compound; space group; case; theory; index of refraction of the film at 193 nm; extinction coefficient k of the film at 193 nm
Ba4CaTiNb2O12; R-3m, rhombohedral; gap: G0W0, wavelength: 193, period: 100, width: 30, height: 150; r²SCAN with the gap of G0W0@r²SCAN, with independent particles; 2.56; 1.03